Simulation summary

HgNpCl3 (space group P-1, No. 2) / r²SCAN+rVV10 / average Bader charge of Hg: 0.04 e / average Bader charge of Np: 2.06 e / average Bader charge of Cl: -0.70 e
KScSiS4 (space group P2_1, No. 4) / r2SCAN / average Bader charge of K: 0.86 e / average Bader charge of Sc: 1.90 e / average Bader charge of Si: 2.73 e / average Bader charge of S: -1.37 e
C24H30N8O6S2 (space group P-1) / r²SCAN+rVV10 / average Bader charge of C: 0.14 e / average Bader charge of H: 0.24 e / average Bader charge of O: -1.41 e / average Bader charge of N: -1.12 e / average Bader charge of S: 3.39 e
MnCo2Pt8 (space group C2/m, No. 12) / r2SCAN / average Bader charge of Mn: 1.11 e / average Bader charge of Co: 0.70 e / average Bader charge of Pt: -0.31 e